First-principles data

orthorhombic Y2ScAl in Imm2 / r2SCAN / bulk modulus B_0 55 GPa
tetragonal Fe2Ni5Al in I4/mmm / r2SCAN / bulk modulus B_0 193 GPa
tetragonal BaRh2Si2 in I4/mmm / r2SCAN / bulk modulus B_0 77 GPa
monoclinic Tl2ZrCl4IBr in Cm / PET-OMAD-S (machine-learned potential) / bulk modulus B_0 11 GPa
tetragonal NiTeO in P4/nmm / PBEsol / bulk modulus B_0 98 GPa
Li5CrI8 in Cmmm / r²SCAN+U+rVV10 / bulk modulus B_0 19 GPa
triclinic Rb4H4Te2O10·10H2O in P-1 / r2SCAN / bulk modulus B_0 29 GPa
tetragonal Y2AgBi4 in P-4m2 / r²SCAN+rVV10 / bulk modulus B_0 64 GPa
hexagonal Ru2B3 in P63/mmc / r2SCAN / bulk modulus B_0 317 GPa
cubic Ca7CdO8 in Fm-3m / r2SCAN / bulk modulus B_0 120 GPa
triclinic Gd3Y13O24 in P1 / r2SCAN / bulk modulus B_0 147 GPa
tetragonal MnAg2Au in I4/mmm / r2SCAN / bulk modulus B_0 113 GPa
tetragonal NaSr2NSe in P4/mmm / PBEsol / bulk modulus B_0 47 GPa
tetragonal Ti5Pt4Ga in P4/mmm / r2SCAN / bulk modulus B_0 184 GPa
MgMn2Se4 in Fd-3m / r2SCAN / bulk modulus B_0 61 GPa
half-Heusler ScPtSb / r2SCAN / bulk modulus B_0 124 GPa